Calculated properties

* Hf2SiGe (space group P4/mmm): DFT (LDA) unit cell volume 74.01 Å³, number of atoms in the cell 4
* MgZnSn2As4 (space group C2): SevenNet-0 (machine-learned potential) unit cell volume 439.8 Å³, number of formula units Z 2
* InGa2AlN2P2 (space group Pm): r²SCAN+rVV10+SOC unit cell volume (8 atoms) 130.0 Å³
* Bi₂NiTi₄ (space group I4/mcm): DFT-r2SCAN unit cell volume (28 atoms) 543.8 Å³
* CaSrF₂ (space group R3̄m): DFT-r2SCAN unit cell volume (hexagonal axes) 276.4 Å³, number of formula units Z 3, volume per atom 23.03 Å³
* Pd₆RuCr (space group P4/mmm): HSE03 (remark: doubtful) unit cell volume 119.9 Å³, number of formula units Z 1
* CoTlLiF₆ (space group P4₂nm): r²SCAN+U unit cell volume 225.7 Å³, number of atoms in the cell 18, volume per atom 12.54 Å³
* NbCrGe (space group P-62m): DFT-r2SCAN unit cell volume 139.8 Å³, number of atoms in the cell 9
* Al₂Mn₃Si (space group Cmmm): DFT-r2SCAN unit cell volume (12 atoms) 152.6 Å³
* Y₅SbAs₄ (space group I4/m): r²SCAN+rVV10 unit cell volume 509.4 Å³, number of formula units Z 2
* In2Ga2SbAsBi2 (space group R3m): PET-OMAD-S (machine-learned potential) unit cell volume (hexagonal axes) 1513 Å³, number of atoms in the cell 48
* Ba₂InO₇H₇ (space group C2/c): DFT-r2SCAN unit cell volume 790.2 Å³, number of formula units Z 4